Calculated properties

[AMSET without the carriers' screening of phonons (r²SCAN's bands fitted to HSE06's, with spin-orbit coupling)] monoclinic HgCd2S3 (Cc, #9): POP share of the total hole scattering rate at 300 K (pure crystal) = 90 %, p-type power factor anisotropy at 300 K (AMSET, best-axis peak over worst-axis value at the same doping) = 1.0, doping-optimised p-type AMSET power factor along the most favourable axis at 300 K = 9.4 μW/(cm K²), electrical conductivity σ computed with AMSET for 10¹⁹ cm⁻³ hole doping at 300 K = 21 S/cm, μh (p = 10¹⁹ cm⁻³, 300 K, AMSET) = 13 cm²/Vs